DFT-r2SCAN gives the Ti-Ir-Be compound Ti₂IrBe (#216) a unit cell volume of 218.1 Å³ and a number of formula units Z of 4.

DFT-r2SCAN predicts that the Th-Rh compound Th₅Rh₂ (#15) has a unit cell volume (28 atoms) of 785.7 Å³.

MS-B86bl gives gold carbide (Au₂C) (#194) a unit cell volume (6 atoms) of 85.54 Å³.

PET-OMAD-S+D3(BJ) (machine-learned potential) gives Zn₅Se₄Te (#44) a unit cell volume of 453.1 Å³ and a number of atoms in the cell of 20.

DFT-PBEsol predicts that molybdenum silicide (Mo₃Si₂) (#127) has a unit cell volume (10 atoms) of 140.7 Å³ and a volume per atom of 14.07 Å³.

DFT-HSE06 gives the La-Mg-In compound LaMg₆In₂ (#123) a unit cell volume (9 atoms) of 225.7 Å³.

SevenNet-l3i5 (machine-learned potential) gives strontium palladium zinc germanide (Sr₂Pd₃ZnGe₄) (#115) a unit cell volume of 204.6 Å³ and a number of formula units Z of 1.

WC predicts that the Ag-Cu compound Ag₃Cu (#123) has a unit cell volume of 62.12 Å³ and a number of atoms in the cell of 4.

DFT-r2SCAN predicts that the Sr-Mg-In compound SrMgIn₄ (#71) has a unit cell volume (12 atoms) of 332.2 Å³ and a volume per atom of 27.68 Å³.

DFT-PBEsol predicts that Ti₄SiB₇ (#47) has a unit cell volume (Z = 4) of 433.0 Å³.

DFT-r2SCAN predicts that Na3PtO4 (P2/c) has a unit cell volume (Z = 2) of 185.9 Å³.

DFT-r2SCAN gives thallium fluoride (Tl₃F₄) (#166) a unit cell volume (hexagonal axes) of 981.5 Å³, a number of formula units Z of 6 and a volume per atom of 23.37 Å³.

PET-OMAD-S (machine-learned potential) gives cadmium zinc selenide (Cd₂ZnSe₃) (#156) a unit cell volume (Z = 2) of 314.3 Å³.

DFT-r2SCAN gives the Ta-Au-Al compound TaAuAl (#129) a unit cell volume (6 atoms) of 102.4 Å³.

r2SCAN+D3(BJ) gives C₁₀H₆S₂ (#2) a unit cell volume (Z = 2) of 399.4 Å³.

DFT-r2SCAN gives rhodium copper hydride (RhCuH₂) (#166) a unit cell volume (hexagonal axes, Z = 3) of 94.20 Å³ and a volume per atom of 7.850 Å³.

DFT-HSE06 predicts that zinc cadmium oxide (ZnCdO₂) (#8) has a unit cell volume of 334.5 Å³, a number of formula units Z of 6 and a volume per atom of 13.94 Å³.

WC gives magnesium mercury telluride (MgHg₂Te₃) (#9) a unit cell volume of 841.5 Å³ and a number of atoms in the cell of 24.

DFT-r2SCAN gives ZrGeF₆ (#146) a unit cell volume (hexagonal axes, 24 atoms) of 404.9 Å³.

r2SCAN+rVV10 predicts that hafnium tantalum selenide (Hf₂TaSe₆) (#162) has a unit cell volume of 215.5 Å³, a number of formula units Z of 1 and a volume per atom of 23.95 Å³.

SCAN+rVV10 gives K3NbO4 (Imm2) a unit cell volume (16 atoms) of 342.5 Å³ and a volume per atom of 21.40 Å³.

SevenNet-0 (machine-learned potential) predicts that magnesium mercury manganese telluride (Mg₂HgMnTe₄) (#156) (remark: not the ground state) has a unit cell volume of 276.1 Å³, a number of atoms in the cell of 8 and a volume per atom of 34.51 Å³.

DFT-r2SCAN predicts that SrTlIO₆ (#149) has a unit cell volume (9 atoms) of 138.1 Å³.

rMS-RPBEl gives the Ba-Co-Zn compound BaCoZn₃ (#221) a unit cell volume (Z = 1) of 106.5 Å³.